PbFCl-type LaSF by r2SCAN → entropy at 298.15 K 87.60 J/(mol K)
IrPd (P$\bar{6}$m2, no. 187) by r2SCAN → entropy at 298.15 K 78.08 J/(mol K)
CaZrP$_2$ (R$\bar{3}$m, no. 166) by PET-OMAD-S (machine-learned potential) → entropy at 298.15 K 106.80 J/(mol K)